DFT results

| Formula | Space group | System | Method | Remark | Result |
|---|---|---|---|---|---|
| Ca2BiF | P21/c | Bi on F's site, in the growth that favours it most | r2SCAN+rVV10 with HSE06 band edges | - | charge-state +1 formation energy (E_F at the VB maximum) 1.99 eV; charge-state 0 formation energy (E_F at the VB maximum) 2.25 eV; charge-state -1 formation energy (E_F at the VB maximum) 3.45 eV; charge-state -2 formation energy (E_F at the VB maximum) 5.35 eV |
| triclinic Bi2S6O21 | P-1, triclinic | oxygen monovacancy, Wyckoff position 2i (0.23, 0.7, 0.03), at the chemical potential limit that most favours the defect | r2SCAN with HSE06 band edges | further charges may be stable | charge-state +1 formation energy (E_F at the VB maximum) -1.01 eV; charge-state 0 formation energy (E_F at the VB maximum) 0.22 eV; charge-state -1 formation energy (E_F at the VB maximum) 4.12 eV; charge-state -2 formation energy (E_F at the VB maximum) 9.17 eV |
| monoclinic SbAs3Se6 | P21/m, monoclinic | selenium antisite on the antimony site, optimal growth conditions for forming the defect | r2SCAN+rVV10 with HSE06 band edges | - | charge-state +1 formation energy (E_F at the VB maximum) 0.49 eV; charge-state -1 formation energy (E_F at the VB maximum) 0.88 eV |
| orthorhombic zirconium trisulfide | Cmcm, orthorhombic | phosphorus at the sulfur position, 8g (0.2, 0.91, 0.25), in the defect's most favourable growth limit | r2SCAN+rVV10 with HSE06 band edges | - | charge-state +3 formation energy (E_F at the VB maximum) 0.29 eV; charge-state +2 formation energy (E_F at the VB maximum) 0.50 eV; charge-state +1 formation energy (E_F at the VB maximum) 0.78 eV; charge-state 0 formation energy (E_F at the VB maximum) 1.50 eV; charge-state -1 formation energy (E_F at the VB maximum) 2.69 eV |
| tetragonal AlInCu2Se4 | I-4, tetragonal | magnesium at the aluminum position, optimal growth conditions for forming the defect | r2SCAN with HSE06 band edges | - | charge-state 0 formation energy (E_F at the VB maximum) 0.87 eV; charge-state -1 formation energy (E_F at the VB maximum) 0.99 eV |
| monoclinic YBS3O12 | C2/c, monoclinic | interstitial hydrogen atom, optimal growth conditions for forming the defect | r2SCAN with HSE06 band edges | - | charge-state +1 formation energy (E_F at the VB maximum) -2.15 eV; charge-state -1 formation energy (E_F at the VB maximum) 6.32 eV |
| trigonal CuYTe2 | P3m1, trigonal | interstitial tellurium, optimal growth conditions for forming the defect | r2SCAN+rVV10 with HSE06 band edges | further charges may be stable | charge-state 0 formation energy (E_F at the VB maximum) 2.56 eV; charge-state -1 formation energy (E_F at the VB maximum) 4.04 eV; charge-state -2 formation energy (E_F at the VB maximum) 4.96 eV |
| SiB3 | Imma | N on Si's site, site 8i at 0.23 0.25 0.56, in the growth that favours it most | r2SCAN with HSE06 band edges | further charges may be stable | charge-state +1 formation energy (E_F at the VB maximum) 3.97 eV; charge-state 0 formation energy (E_F at the VB maximum) 3.47 eV; charge-state -1 formation energy (E_F at the VB maximum) 4.71 eV |